{"compound": "Co2NbSb2Sc", "space_group": "#31", "method": "r2SCAN meta-GGA", "remark": "signs depend on the cell's orientation", "d15 [pC/N]": 8.9, "d24 [pC/N]": -6.3, "d31 [pC/N]": 4.1, "d32 [pC/N]": -3.6, "d33 [pC/N]": 0.3}
{"compound": "InGa7As8", "space_group": "F-43m", "method": "r2SCAN meta-GGA", "remark": "signs depend on the cell's orientation", "d14 [pC/N]": -4.1}